Simulation summary

[r²SCAN] La3Y5S8 in R-3m: absorptive part of the interband relative permittivity at 3 eV = 1.4, absorptive part of the interband relative permittivity at 5 eV = 3.7
[r²SCAN] LaTiPd6 intermetallic in P4/mmm: absorptive part of the interband relative permittivity at 3 eV = 25, absorptive part of the interband relative permittivity at 5 eV = 9.5